According to r2SCAN+rVV10, YPS4 (space group No. 2) has an Y phonon band center of 140 1/cm, a P phonon band center of 411 1/cm and a S phonon band center of 251 1/cm.
At the r2SCAN+rVV10 level, SrCaTe2 (space group No. 123) shows a Sr phonon band center of 117 1/cm, a Ca phonon band center of 140 1/cm and a Te phonon band center of 91 1/cm.
According to r²SCAN, LiCdBO3 (space group No. 2) has a Li phonon band center of 448 1/cm, a Cd phonon band center of 124 1/cm, a B phonon band center of 887 1/cm and an O phonon band center of 481 1/cm.
At the r²SCAN level, rock-salt SnAs (space group Fm-3m) shows a Sn phonon band center of 94 1/cm and an As phonon band center of 125 1/cm.
At the r2SCAN+U+rVV10 level, CsTi2Cl7 (space group P21/m) shows a Cs phonon band center of 52 1/cm, a Ti phonon band center of 233 1/cm and a Cl phonon band center of 176 1/cm.
According to r²SCAN, Sr2BiVO6 (space group No. 36) has a Sr phonon band center of 136 1/cm, a Bi phonon band center of 113 1/cm, a V phonon band center of 419 1/cm and an O phonon band center of 396 1/cm.
According to r2SCAN+rVV10, CuCN2 (space group No. 63) has a Cu phonon band center of 180 1/cm, a C phonon band center of 838 1/cm and a N phonon band center of 582 1/cm.
According to r²SCAN, AgRu(SO4)2 (space group C2/m) has an Ag phonon band center of 71 1/cm, a Ru phonon band center of 239 1/cm, a S phonon band center of 666 1/cm and an O phonon band center of 510 1/cm.
At the r²SCAN level, Ca4Ta2O9 (space group No. 165) shows a Ca phonon band center of 235 1/cm, a Ta phonon band center of 178 1/cm and an O phonon band center of 432 1/cm.
According to r²SCAN, YAgO2 (space group P63/mmc) has an Ag phonon band center of 101 1/cm, an Y phonon band center of 184 1/cm and an O phonon band center of 414 1/cm.
At the r²SCAN level, ScVO4 (space group No. 63) shows a Sc phonon band center of 252 1/cm, a V phonon band center of 420 1/cm and an O phonon band center of 440 1/cm.
According to r2SCAN+rVV10, KNaTe (space group No. 62) has a K phonon band center of 102 1/cm, a Na phonon band center of 152 1/cm and a Te phonon band center of 75 1/cm.
According to r²SCAN, D024 TiNi3 has a Ti phonon band center of 230 1/cm and a Ni phonon band center of 208 1/cm.
At the r2SCAN+U level, Ba2Mn(BO3)2 (space group R-3m) shows a Ba phonon band center of 104 1/cm, a Mn phonon band center of 189 1/cm, a B phonon band center of 881 1/cm and an O phonon band center of 441 1/cm.
At the r²SCAN level, Pr3Si2O7Cl3 (space group No. 4) shows a Pr phonon band center of 128 1/cm, a Si phonon band center of 593 1/cm, an O phonon band center of 481 1/cm and a Cl phonon band center of 172 1/cm.
At the r²SCAN level, RbYO2 (space group No. 166) shows a Rb phonon band center of 98 1/cm, an Y phonon band center of 189 1/cm and an O phonon band center of 351 1/cm.
At the r²SCAN level, BaLa2Sc2O7 (space group No. 136) shows a Ba phonon band center of 98 1/cm, a La phonon band center of 136 1/cm, a Sc phonon band center of 303 1/cm and an O phonon band center of 356 1/cm.
According to r²SCAN, CsGa3(SeO3)2F6 (space group No. 186) has a Cs phonon band center of 53 1/cm, a Ga phonon band center of 246 1/cm, a Se phonon band center of 273 1/cm, an O phonon band center of 459 1/cm and a F phonon band center of 307 1/cm.
According to r2SCAN+rVV10, CuGaI3Br (space group No. 1) has a Cu phonon band center of 105 1/cm, a Ga phonon band center of 174 1/cm, an I phonon band center of 86 1/cm and a Br phonon band center of 107 1/cm.
According to r²SCAN, GeSi64 (space group No. 215) has a Ge phonon band center of 96 1/cm and a Si phonon band center of 326 1/cm.
According to r²SCAN, Pb(N3)Cl (space group No. 11) has a Pb phonon band center of 54 1/cm, a N phonon band center of 627 1/cm and a Cl phonon band center of 149 1/cm.
At the r²SCAN level, Ge(SeO3)2 (space group No. 205) shows a Ge phonon band center of 277 1/cm, a Se phonon band center of 257 1/cm and an O phonon band center of 471 1/cm.
At the r²SCAN level, Ca6FeN5 (space group No. 193) shows a Ca phonon band center of 211 1/cm, a Fe phonon band center of 274 1/cm and a N phonon band center of 382 1/cm.
At the r²SCAN level, Zr5Pb3Se (space group No. 193) shows a Zr phonon band center of 150 1/cm, a Pb phonon band center of 99 1/cm and a Se phonon band center of 165 1/cm.
At the r²SCAN level, Sr5CaO6 (space group No. 12) shows a Sr phonon band center of 148 1/cm, a Ca phonon band center of 205 1/cm and an O phonon band center of 306 1/cm.
According to r2SCAN+rVV10, K2PdAs2 (space group Cmcm) has a K phonon band center of 107 1/cm, a Pd phonon band center of 122 1/cm and an As phonon band center of 144 1/cm.
At the r²SCAN level, K3Na(SO4)2 (space group No. 164) shows a K phonon band center of 129 1/cm, a Na phonon band center of 196 1/cm, a S phonon band center of 680 1/cm and an O phonon band center of 481 1/cm.
At the r2SCAN+rVV10 level, CsDyZnTe3 (space group Cmcm) shows a Cs phonon band center of 55 1/cm, a Dy phonon band center of 92 1/cm, a Zn phonon band center of 127 1/cm and a Te phonon band center of 100 1/cm.
At the r2SCAN+U level, MgV2O4 (space group Cm) shows a Mg phonon band center of 350 1/cm, a V phonon band center of 288 1/cm and an O phonon band center of 448 1/cm.
At the r²SCAN level, CaCu5-type NdPt5 shows a Nd phonon band center of 82 1/cm and a Pt phonon band center of 119 1/cm.
At the r²SCAN level, Sr2PtSbO6 (space group No. 12) shows a Sr phonon band center of 136 1/cm, a Pt phonon band center of 159 1/cm, a Sb phonon band center of 229 1/cm and an O phonon band center of 430 1/cm.
According to r²SCAN, hexagonal LiZnSb (space group No. 186) has a Li phonon band center of 205 1/cm, a Zn phonon band center of 133 1/cm and a Sb phonon band center of 115 1/cm.